Calculated properties

1. BaCdAu2Ga in I-4m2: DFT-PBEsol ΔEf -0.51 eV per atom